{"formula": "LiReO2F4", "sg": "P-42_1m", "xc": "r2SCAN+rVV10 and r2SCAN", "strongest infrared line [cm-1]": 483, "strongest infrared line's intensity [km/mol]": 469, "total infrared intensity [km/mol]": 2417, "highest polar longitudinal frequency [cm-1]": 1064}